Calculated properties

compound & space group & theory & net magnetic moment μ [μ_B/atom] \\
\hline
PtCoLaCaO$_6$ & Pc, no. 7 & r2SCAN & 0.00 \\
MnBa$_3$Sb$_2$O$_9$ & C2/c, no. 15 & r2SCAN+U & 0.00 \\